Computed values

NiRh2Ti (space group No. 123) by DFT (r2SCAN) => bulk modulus 228 GPa